r2SCAN+rVV10 run on rhombohedral Li3Mg5PbBi3 in R3m finished: energy above hull = 6 meV/atom, cohesive energy = 2.49 eV/atom, density = 5.22 g/cm³, formation energy with spin-orbit coupling = -0.414 eV/atom
DFT (r2SCAN) run on tetragonal CsRb2TiF7 in P4/mbm finished: energy above hull = 0.0 meV/atom, cohesive energy = 4.61 eV/atom, density = 4.00 g/cm³
DFT (r2SCAN) run on monoclinic NaAg2Bi3S6 in C2/m finished: energy above hull = 11 meV/atom, cohesive energy = 3.11 eV/atom, density = 6.43 g/cm³, formation energy with spin-orbit coupling = -0.411 eV/atom
r2SCAN+U run on monoclinic Mn3(PO4)2 (trimanganese bis(orthophosphate)) in P21/c finished: energy above hull = 9 meV/atom, density = 3.36 g/cm³ [experiment: Mn3(PO4)2 (phase not stated): density 3.798 g/cm³ (X-ray cell)]
r2SCAN+rVV10 run on monoclinic K3AcNp2S6 in C2/m finished: energy above hull = 6 meV/atom, cohesive energy = 4.93 eV/atom, density = 4.95 g/cm³, formation energy with spin-orbit coupling = -1.955 eV/atom
r2SCAN+U run on monoclinic BiCoSnO5 in C2/c finished: energy above hull = 133 meV/atom, density = 7.26 g/cm³, formation energy with spin-orbit coupling = -1.370 eV/atom
r2SCAN+rVV10 run on monoclinic Na2TlPuCl8 in P2/m finished: energy above hull = 50 meV/atom, cohesive energy = 3.40 eV/atom, density = 4.00 g/cm³, formation energy with spin-orbit coupling = -1.811 eV/atom
DFT (r2SCAN) run on Ca2ErRuO6 in P21/c (remark: 4f levels left out) finished: energy above hull = 0.0 meV/atom, density = 5.88 g/cm³, net moment without 4f moments = 0.00 μB per formula unit
DFT (r2SCAN) run on rhombohedral SrHf4(AsO4)6 in R-3 finished: energy above hull = 0.0 meV/atom, cohesive energy = 5.58 eV/atom, density = 4.92 g/cm³, formation energy with spin-orbit coupling = -2.355 eV/atom
r2SCAN+rVV10 run on Cs2SrI4 in C2/m finished: energy above hull = 13 meV/atom, cohesive energy = 3.20 eV/atom, density = 4.26 g/cm³, formation energy with spin-orbit coupling = -1.851 eV/atom
r2SCAN+U+rVV10 run on monoclinic FeAl2Br8 in C2/m finished: energy above hull = 4 meV/atom, density = 3.75 g/cm³
r2SCAN+rVV10 run on monoclinic Li2Nb4O11 in C2/m finished: energy above hull = 111 meV/atom, cohesive energy = 6.40 eV/atom, density = 4.19 g/cm³
r2SCAN+rVV10 run on triclinic CsYGe2Cl8 in P-1 finished: energy above hull = 65 meV/atom, cohesive energy = 3.73 eV/atom, density = 2.94 g/cm³
r2SCAN+rVV10 run on rhombohedral Cd4SeS3 in R3m finished: energy above hull = 7 meV/atom, cohesive energy = 2.92 eV/atom, density = 5.02 g/cm³
DFT (r2SCAN) run on triclinic Cu4OF6 in P1 finished: energy above hull = 40 meV/atom, cohesive energy = 3.76 eV/atom, density = 5.15 g/cm³
r2SCAN+rVV10 run on CH3ON5 in Cc finished: energy above hull = 419 meV/atom, cohesive energy = 4.16 eV/atom, density = 1.80 g/cm³
r2SCAN+rVV10 run on triclinic C20H24BrNO3 in P1 finished: energy above hull = 188 meV/atom, cohesive energy = 4.77 eV/atom, density = 1.50 g/cm³
DFT (r2SCAN) run on monoclinic K4Sn9 in P21/c finished: energy above hull = 0.0 meV/atom, cohesive energy = 2.77 eV/atom, density = 4.04 g/cm³, formation energy with spin-orbit coupling = -0.256 eV/atom
r2SCAN+rVV10 run on Pa3IBr7 in P3m1 finished: energy above hull = 76 meV/atom, cohesive energy = 4.40 eV/atom, density = 6.53 g/cm³, formation energy with spin-orbit coupling = -1.439 eV/atom
r2SCAN+rVV10 run on orthorhombic Ba2AlAsSe5 in Pnma finished: energy above hull = 0.0 meV/atom, cohesive energy = 4.23 eV/atom, density = 4.86 g/cm³
r2SCAN+U+rVV10 run on Cu2MnBr6 in C2/c finished: energy above hull = 75 meV/atom, density = 4.85 g/cm³
r2SCAN+U run on triclinic CuCo2(PO4)2 in P-1 finished: energy above hull = 0.0 meV/atom, density = 4.26 g/cm³
DFT (r2SCAN) run on Mn2GeSe4 in Pnma finished: energy above hull = 6 meV/atom, cohesive energy = 3.59 eV/atom, density = 5.04 g/cm³ [experiment: Mn2GeSe4 (orthorhombic): density 5.062 g/cm³ (X-ray density from lattice parameters)]
DFT (r2SCAN) run on monoclinic SrAgCuSe2 in C2/m finished: energy above hull = 94 meV/atom, cohesive energy = 3.67 eV/atom, density = 6.09 g/cm³